First-principles data

crystal; symmetry; functional; volume of the conventional unit cell (24 atoms) [Å³]
GeMg₄Sr; Cmcm; r2SCAN; 589.7